compound & space group & case & functional & remark & result \\
\hline
BaZnS2O8 & R-3, no. 148 & - & MACE-MPA-0 (machine-learned potential) & - & compression modulus 53 GPa \\
HfPdSi & P-62m, no. 189 & - & DFT-r2SCAN & - & electronic density of states N(EF) with SO coupling 0.34 per eV per atom \\
Ti5PdZn2 & I4/mmm & - & DFT-r2SCAN & - & Ti 3d projected DOS at the Fermi level (states/eV per Ti atom) 1.14; Pd 4d projected DOS at the Fermi level (states/eV per Pd atom) 0.26; Zn 3d projected DOS at the Fermi level (states/eV per Zn atom) 0.020 \\
Mn8O & Fm-3m, no. 225 & - & DFT-PBEsol & doubtful & net magnetic moment μ 0.1 μ_B/atom \\
CdBeTe2 (010) surface & Pmc2_1, no. 26 & Te termination above Be & r2SCAN+rVV10 & - & offset of occupied surface levels above the VB edge 0.13 eV; isotropic surface stress f (tensile positive) 0.2 N/m \\
Mg2SnSiAs4 & I-4, no. 82 & - & PBEsol+D3(BJ) & - & CBM effective mass 0.10 m_0 \\
Ag4HfTe4 & I-42m, no. 121 & - & r2SCAN and r2SCAN+rVV10 & - & largest linear electro-optic coefficient 0.40 pm/V; maximum electro-optic figure of merit n³r 8.85 pm/V; largest n³r divided by the dielectric constant along the field 0.99 pm/V \\
Ti2MoNi9 & P4/mmm, no. 123 & - & DFT-r2SCAN & - & Bader volume averaged over Ti sites 8.8 Å³; Bader volume averaged over Mo sites 13.2 Å³; Bader volume averaged over Ni sites 11.9 Å³ \\
KCaAlF6 & Imma & - & DFT-r2SCAN & - & K 3p PDOS per atom integrated over occupied states 6.0; occupied K 3p band centre relative to the VBM -9.30 eV; Al 3p PDOS per atom integrated over occupied states 0.5; occupied Al 3p band centre relative to the VBM -3.28 eV; F 2p PDOS per atom integrated over occupied states 5.7; occupied F 2p band centre relative to the VBM -1.52 eV \\
FeIn2TeSe3 & P1 & - & r2SCAN+rVV10 and PBEsol+U & - & largest longitudinal piezoelectric stress constant 0.19 C m⁻²; maximum longitudinal piezoelectric coefficient d33* 3.9 pC/N; largest piezoelectric shear constant d 7.8 pC/N; magnitude of the hydrostatic piezoelectric coefficient dh 0.9 pC/N; maximum longitudinal piezoelectric voltage coefficient 36.2 mV m/N; largest electromechanical coupling k_t² 0.5 % \\
Ca6Zn5Si & Cmmm, no. 65 & - & DFT-r2SCAN & - & interband ε2 at 3 eV 6.2; interband ε2 at 5 eV 4.2 \\
SrYCu2 & Amm2, no. 38 & - & DFT-r2SCAN & - & unscreened intraband plasma energy 3.43 eV; lowest principal unscreened plasma frequency 3.15 eV; position of the lowest plasmon resonance 6.10 eV; negative of the ratio of the real to the imaginary part of the permittivity at 633 nm 1.1; absorptance averaged over the solar spectrum in the opaque limit 36 %; daylight transmittance of a 10 nm film 45 % \\
Ag2HgGeTe3S & Cm, no. 8 & - & r2SCAN+rVV10 and r2SCAN & signs depend on the cell's orientation & piezoelectric constant e31 -0.10 C m⁻²; piezoelectric constant e32 -0.15 C m⁻²; piezoelectric constant e33 0.10 C m⁻²; piezoelectric constant e35 -0.11 C m⁻² \\
AlIr2O6 & Pbcn, no. 60 & - & DFT-r2SCAN & - & net magnetic moment μ 0.1 μ_B/atom \\
Ti3V3Pt2 & R32 & - & DFT-r2SCAN & - & calculated band gap with SOC 0.00 eV \\
Mg5CrS6 & C2/m & - & DFT-r2SCAN & - & Bader volume averaged over Mg sites 5.6 Å³; Bader volume averaged over Cr sites 11.4 Å³; Bader volume averaged over S sites 28.4 Å³ \\
Sr3UO6 & P2_1/c, no. 14 & - & r2SCAN+U & - & net magnetic moment μ 0.0 μ_B/atom \\
YSF & P63/mmc & - & DFT-r2SCAN & - & E_f -3.3 eV/atom \\
Au3SbS3 & R3c, no. 161 & - & DFT-r2SCAN & - & antimony electric field gradient (Vzz) -21.8 ×10²¹ V/m²; electric field gradient asymmetry η at the antimony nucleus 0.00; magnitude of CQ(Sb) 286 MHz; Sb NQR frequency ν_NQR (highest line) 85.7 MHz; sulfur electric field gradient (Vzz) -9.66 ×10²¹ V/m²; electric field gradient asymmetry η at the sulfur nucleus 0.58 \\
Sc3Au4 & I4/mmm, no. 139 & - & DFT-r2SCAN & - & density of states at the Fermi energy 0.43 per eV per atom \\
NbAgAu & P4/nmm, no. 129 & - & DFT-r2SCAN & - & interband ε2 at 0.5 eV 73; interband ε2 at 0.75 eV 58; interband ε2 at 1 eV 62; interband ε2 at 1.25 eV 44; interband ε2 at 1.5 eV 30; interband ε2 at 2 eV 23 \\
Rb4K2OTe2 & I4/mmm, no. 139 & - & DFT-r2SCAN & - & hole conductivity effective mass (directional harmonic mean) 0.755 m_0; highest Γ-point phonon frequency of the simulation cell 322.1 cm-1; formation energy referenced to the Fm-3m phases of Rb6OTe2 and K6OTe2 3.482 meV per atom \\
ZnAlON & Pca2_1, no. 29 & evaluated at temperature T = 600 K & DFT-r2SCAN & - & median group velocity of heat-carrying phonons along the direction of highest thermal conductivity 2.7 km s⁻¹; median relaxation time τ of the heat carriers in the direction of maximum thermal conductivity 3.8 ps \\
Sr4RhNbO8 & Cmmm, no. 65 & - & DFT-r2SCAN & - & maximum phonon wavenumber 861 cm-1; average phonon frequency 302 cm-1; Debye characteristic temperature from the first moment of the phonon spectrum 580 K; largest frequency gap in the phonon band structure 32 cm-1; zero-point vibrational energy 56.2 meV per atom; specific isochoric heat capacity cv at T = 298 K 0.423 J g⁻¹ K⁻¹ \\
wolframite-type MnMoO4 & - & - & DFT-PBEsol & - & net magnetic moment μ 0.8 μ_B/atom \\
C11H18O4 & P-1, no. 2 & - & r2SCAN + SOC & - & SOC-induced valence-band spin splitting 0.00 meV; VB spin-splitting coefficient α 0.00 eV Å; conduction-band spin splitting Δc 0.00 meV; spin-splitting coefficient α for conduction electrons 0.00 eV Å \\
AgMgPt2O6 & Cmmm, no. 65 & evaluated at temperature T = 300 K & DFT-r2SCAN & - & frequency at which the normalised accumulated lattice thermal conductivity reaches 50% 76 cm-1; frequency at which the normalised accumulated lattice thermal conductivity reaches 90% 192 cm-1 \\
Sr2PdCu & P2_1/m, no. 11 & - & DFT-r2SCAN & - & C46 0.6 GPa \\
Li2Tl2MgF6 & R-3m, no. 166 & - & DFT-HSE06 & - & calculated Eg (direct) 5.59 eV; calculated band gap with SOC 5.38 eV; calculated minimum direct band gap with spin-orbit coupling 5.38 eV \\
ScNiPtSn & F-43m, no. 216 & - & DFT-r2SCAN & - & Ni–Sn nearest-neighbor distance 2.78 angstrom; Sc–Ni nearest-neighbor distance 2.78 angstrom; Sc–Pt nearest-neighbor distance 2.78 angstrom \\
CaV2O6 & C2/m, no. 12 & - & GW (G0W0@r2SCAN) & - & calculated direct band gap 5.196 eV \\
perovskite CaFeO3 & Pnma, no. 62 & double counting: following, bands: pbesol, kelvin: 600 & PBEsol+DMFT at 600 K & - & magnetic-ion character at the poorer band edge in DMFT, set to 0 if gapless or if a wide band determines the gap 0.00 % \\